Computed values

* SrBa$_{2}$Ge$_{2}$ (Immm, No. 71): r²SCAN R(450 nm) 44 %, R(550 nm) 49 %, R(633 nm) 47 %, R(650 nm) 47 %
* La3Pd2Sn7 (Cmmm): r²SCAN R(450 nm) 56 %, R(550 nm) 55 %, R(633 nm) 57 %, R(650 nm) 58 %
* Ga$_{2}$Nb$_{2}$Ti$_{3}$ (R$\bar{3}$m, No. 166): r²SCAN R(450 nm) 52 %, R(550 nm) 58 %, R(633 nm) 57 %, R(650 nm) 58 %
* Zr3Pt2In3 (P-62m): r²SCAN R(450 nm) 53 %, R(550 nm) 54 %, R(633 nm) 58 %, R(650 nm) 59 %
* SrLaMg2Ru (P4/mmm): r²SCAN R(450 nm) 41 %, R(550 nm) 40 %, R(633 nm) 39 %, R(650 nm) 40 %
* Co$_{2}$CaP$_{2}$ (I4/mmm, No. 139): r²SCAN R(450 nm) 41 %, R(550 nm) 45 %, R(633 nm) 47 %, R(650 nm) 45 %
* Sn$_{2}$PdLaCa (C2/m, No. 12): r²SCAN R(450 nm) 47 %, R(550 nm) 48 %, R(633 nm) 47 %, R(650 nm) 47 %
* BaPdZnAl (R3m): r²SCAN R(450 nm) 44 %, R(550 nm) 58 %, R(633 nm) 60 %, R(650 nm) 60 %
* SnCu$_{4}$Y (F$\bar{4}$3m, No. 216): r²SCAN R(450 nm) 64 %, R(550 nm) 73 %, R(633 nm) 72 %, R(650 nm) 71 %
* Pd$_{2}$LaP$_{2}$ (I4/mmm, No. 139): r²SCAN R(450 nm) 44 %, R(550 nm) 42 %, R(633 nm) 44 %, R(650 nm) 44 %
* Pd8BiP2 (C2/m): r²SCAN R(450 nm) 45 %, R(550 nm) 53 %, R(633 nm) 53 %, R(650 nm) 54 %
* La2Mg4IrPd (Amm2): r²SCAN R(450 nm) 53 %, R(550 nm) 56 %, R(633 nm) 57 %, R(650 nm) 57 %